{"compound": "alpha-quartz GeO2", "space_group": "P3121", "method": "PBEsol+SOC", "volume of the conventional unit cell [Å³]": 122.7, "number of formula units Z": 3}
{"compound": "AlMo6Pt", "space_group": "Pm-3", "method": "GGA-PBEsol", "unit-cell volume (Z = 1) [Å³]": 120.8}
{"compound": "CuMoO4-III", "method": "r2SCAN+U", "volume of the conventional unit cell [Å³]": 133.9, "number of atoms in the cell": 12}
{"compound": "NaMn2As2", "space_group": "P4/nmm", "method": "r²SCAN", "unit cell volume [Å³]": 240.2, "number of formula units Z": 2, "volume per atom [Å³]": 24.02}
{"compound": "CoNi3Ta2", "space_group": "R-3m", "method": "GGA-PBEsol", "conventional cell volume (hexagonal axes) [Å³]": 223.2, "number of atoms in the cell": 18}
{"compound": "Ag4GeZn4", "space_group": "I4/mmm", "method": "MACE-MPA-0 (machine-learned potential)", "unit-cell volume (Z = 2) [Å³]": 297.1}
{"compound": "BPd", "space_group": "P4/nmm", "method": "rSCAN", "unit-cell volume (Z = 2) [Å³]": 44.64}
{"compound": "Ba3LaAs3", "space_group": "R3c", "method": "r2SCAN+rVV10", "cell volume V (hexagonal axes) [Å³]": 1386, "number of formula units Z": 6, "volume per atom [Å³]": 33.01}
{"compound": "B2HfNi2", "space_group": "I4/mmm", "method": "rVV10", "unit cell volume (Z = 2) [Å³]": 104.0}
{"compound": "Ac2CoNiO6", "space_group": "R-3", "method": "r2SCAN+U", "unit-cell volume (hexagonal axes, 30 atoms) [Å³]": 359.4, "volume per atom [Å³]": 11.98}
{"compound": "AgHg2InSe4", "space_group": "Cm", "method": "r2SCAN+rVV10", "conventional cell volume [Å³]": 450.4, "number of atoms in the cell": 16}
{"compound": "AlCuIr2", "space_group": "Fm-3m", "method": "r2SCAN-L", "unit-cell volume [Å³]": 214.3, "number of formula units Z": 4, "volume per atom [Å³]": 13.40}
{"compound": "zinc-blende CTa", "method": "GGA-PBEsol", "unit-cell volume [Å³]": 110.2, "number of atoms in the cell": 8}
{"compound": "zinc-blende CdS", "method": "r²SCAN", "unit cell volume [Å³]": 203.1, "number of formula units Z": 4}
{"compound": "Al2IrMg4Pt", "space_group": "P-6m2", "method": "GGA-PBEsol", "volume of the conventional unit cell (Z = 1) [Å³]": 139.8}
{"compound": "As3KMg4", "space_group": "P4/mmm", "method": "PET-MAD-S 1.6+D3(BJ) (machine-learned potential)", "cell volume (8 atoms) [Å³]": 197.2}
{"compound": "AuPb2", "space_group": "Pa-3", "method": "r²SCAN", "unit cell volume (Z = 4) [Å³]": 340.2}
{"compound": "Rb2KInI2Br2", "space_group": "P2/m", "method": "GGA-PBEsol", "unit cell volume [Å³]": 331.7, "number of formula units Z": 1}
{"compound": "Ba2IrNi", "space_group": "R3m", "method": "r²SCAN", "unit-cell volume (hexagonal axes) [Å³]": 409.1, "number of atoms in the cell": 12}
{"compound": "IrMoPtW", "space_group": "Pmmm", "method": "LDA", "unit cell volume [Å³]": 58.55, "number of atoms in the cell": 4}
{"compound": "AgCuLa2", "space_group": "Amm2", "method": "r²SCAN", "unit cell volume [Å³]": 216.1, "number of atoms in the cell": 8}
{"compound": "Ge2K3PaSe6", "space_group": "C2/m", "method": "r2SCAN+rVV10", "unit-cell volume [Å³]": 668.9, "number of atoms in the cell": 24}
{"compound": "B11 AuTi", "space_group": "P4/nmm", "method": "rVV10", "cell volume [Å³]": 69.92, "number of atoms in the cell": 4, "volume per atom [Å³]": 17.48}
{"compound": "face-centered tetragonal In", "method": "LDA", "unit cell volume [Å³]": 49.64, "number of atoms in the cell": 2}
{"compound": "BRh6Sb2", "space_group": "C2/m", "method": "r²SCAN", "volume of the unit cell (18 atoms) [Å³]": 261.0}
{"compound": "Al4N5Y", "space_group": "I4/mmm", "method": "r²SCAN", "conventional cell volume [Å³]": 198.6, "number of formula units Z": 2}
{"compound": "Bi6TeO12", "space_group": "R-3", "method": "SevenNet-l3i5 (machine-learned potential)", "cell volume (hexagonal axes) [Å³]": 899.5, "number of formula units Z": 3, "volume per atom [Å³]": 15.78}
{"compound": "Mn2MoSi", "space_group": "Fm-3m", "method": "r²SCAN", "unit cell volume [Å³]": 189.3, "number of formula units Z": 4}
{"compound": "AgInTe2", "space_group": "I-42m", "method": "r²SCAN", "volume of the unit cell (16 atoms) [Å³]": 561.4}
{"compound": "cubic BaO3Ti", "method": "BEEF-vdW", "conventional cell volume (Z = 1) [Å³]": 65.65, "volume per atom [Å³]": 13.13}
{"compound": "Bi5Cu4S10", "space_group": "C2/m", "method": "r²SCAN", "unit-cell volume [Å³]": 837.1, "number of atoms in the cell": 38}
{"compound": "FePdPt", "space_group": "Imm2", "method": "EAM (force field)", "unit cell volume [Å³]": 80.91, "number of atoms in the cell": 6}